CuAu-I GaAlAs2 | HSE06 hybrid DFT | magnetization M: 0.00 Bohr magnetons per atom
Y6PdS4 in Cmcm | r2SCAN meta-GGA | magnetization M: 0.05 Bohr magnetons per atom
CsPdCr2O8 in P-3 | r2SCAN meta-GGA | magnetization M: 0.00 Bohr magnetons per atom
CrHfCN in I-4m2, 1 + 1 superlattice | DFT-LDA | magnetization M: 0.46 Bohr magnetons per atom
Hf2Co in I4/mcm | r2SCAN meta-GGA | magnetization M: 0.00 Bohr magnetons per atom
AgZnGaS3 in Cm | r2SCAN meta-GGA | magnetization M: 0.00 Bohr magnetons per atom
KPuI4 in Cmc21 | r2SCAN+U | magnetization M: 0.00 Bohr magnetons per atom
OsAlO4 in P21/c | DFT (PBEsol) | magnetization M: 0.10 Bohr magnetons per atom
Ac3MgIr in R3m | DFT (PBEsol) | magnetization M: 0.00 Bohr magnetons per atom
Y2O2S in P63/mmc | r2SCAN meta-GGA | magnetization M: 0.00 Bohr magnetons per atom
C9H11O2N3S in Cc | r2SCAN+D4 | magnetization M: 0.00 Bohr magnetons per atom
Tl3Cd2NpSe6 in C2/m | r2SCAN+rVV10 | magnetization M: 0.00 Bohr magnetons per atom